First-principles data

- cesium thallium bromide (Cs₅Tl₂Br₁₂) (P-1, no. 2): r²SCAN+rVV10 energy separation between the spin-up and spin-down valence band maxima 0.21 eV, energy of the other spin channel's band edge above the conduction band minimum 0.46 eV
- intermetallic Ti₂CoAl₂ (I4mm, no. 107): EAM (force field) G_Hill 33.44 GPa, Young's modulus E in the Hill approximation 89.24 GPa, elastic stiffness coefficient c11 161.9 GPa, elastic stiffness coefficient c12 52.31 GPa, elastic stiffness coefficient c13 75.63 GPa, elastic stiffness coefficient c33 95.20 GPa
- yttrium gold silicide (Y₄Au₃Si) (Pmm2, no. 25): DFT-r2SCAN width of the hyperbolic region 0.00 eV, mean imaginary part of the interband dielectric function from 800 to 2500 nm 32
- potassium magnesium chromium fluoride (K₂MgCrF₆) (I4/mmm, no. 139): r²SCAN+U average electron effective mass 4.40 m0
- Ag3Zn2In (P-3m1): DFT-r2SCAN bulk modulus K 94 GPa
- polar orthorhombic hafnium oxide (Pca2₁, no. 29), Ti–vacancy defect pair (Ti_Hf–V_Hf): PBE0 (remark: the host may rearrange around Ti_Hf–v_Hf(0); the host may rearrange around Ti_Hf–v_Hf(-1); Ti_Hf–v_Hf can rearrange into a lower defect) trap level Et − Ev (0/-1) 2.03 eV
- lithium copper uranium sulfide (Li₂CuUS₄) (P2/m, no. 10): DFT-r2SCAN Cu-site μ_spin magnitude (incl. SOC) 0.15 Bohr magnetons, U-site μ_spin magnitude (incl. SOC) 1.24 Bohr magnetons, total spin magnetic moment with spin-orbit coupling 0.92 μB per formula unit
- palladium indium germanide (Pd₈InGe₂) (C2/m, no. 12): DFT-r2SCAN resistivity × MFP, worst axis 17.2 ×10⁻¹⁶ Ω m²
- Ga2SeS2 (Imm2): DFT-r2SCAN average electron effective mass 0.25 m0
- sodium bis(oxalato)borate (Cmcm, no. 63): DFT-r2SCAN ratio of bulk modulus to shear modulus 1.66, longitudinal wave speed cL 4.38 km s⁻¹, vt 2.53 km s⁻¹, average sound velocity 2.81 km s⁻¹, Debye characteristic temperature 370 K, glass limit of κ_lat 1.0 W m⁻¹ K⁻¹
- Cu2HgSnTe3S (Cm): r²SCAN+rVV10 average on-site force constant of Cu 64 N/m, average on-site force constant of Hg 63 N/m, average on-site force constant of Sn 151 N/m, average on-site force constant of Te 117 N/m, average on-site force constant of S 124 N/m
- intermetallic Ni₇Zn (Fm-3m, no. 225): DFT-PBEsol bulk modulus K 215 GPa